orthorhombic Mn2PdPt3 (space group Pmc2_1, orthorhombic) by r2SCAN+SOC => orbital moments (spins along a, Pd) 0.007 μB